PBEsol predicts that trigonal HfNb₂Ti₃N₆ (space group #149) has a frequency of the lowest Γ-point optical mode (negative values denote imaginary frequencies) of 152.8 cm-1, a phonon contribution to the basal-plane electrical resistivity at 300 K of 28.34 micro-ohm cm, a c-axis electron-phonon resistivity at 300 K of 32.51 micro-ohm cm, an electron-phonon mass enhancement parameter λ of 0.467 and an electronic mean free path at T = 300 K of 3.968 nm.
r2SCAN gives KPr(SeO4)2 (space group P21/c) an average Bader charge of K of 0.90 e, an average Bader charge of Pr of 2.37 e, an average Bader charge of Se of 2.97 e and an average Bader charge of O of -1.15 e.
r2SCAN gives orthorhombic Mg₂Pt₅Si (space group #55) a formation energy of -0.83 eV per atom.
r2SCAN gives monoclinic AgBi₂S₃Cl (space group #11) an electron effective mass along b of 0.21 m_0, a me* (7° from [10−1]) of 0.40 m_0 and a me* (11° from [101]) of 0.59 m_0.
r²SCAN+rVV10 gives R-3m As(0001) on P-4m2 HgCdTe2(001) [zincblende (100)] a minimum distance across the interface d_min of 3.07 angstrom and an interface dipole of 0.04 eV.
r2SCAN predicts that NdNi2Al3 (space group P6/mmm) has a Fermi-level density of states of 0.56 per eV per atom.
r2SCAN gives tetragonal Pd₄ZnIn₃ (space group #123) a 4d orbital population per Pd atom (occupied states) of 9.4, a DOS-weighted average of E − EF over occupied Pd 4d states of -3.33 eV, a 3d orbital population per Zn atom (occupied states) of 10, a DOS-weighted average of E − EF over occupied Zn 3d states of -7.46 eV, a 5s orbital population per In atom (occupied states) of 1.0 and a DOS-weighted average of E − EF over occupied In 5s states of -6.84 eV.
PBEsol gives trigonal Cd₃Zn₅S₄Se₄ (space group #156) (at 4 GPa) a hole conductivity effective mass (directional harmonic mean) of 0.350 m_0.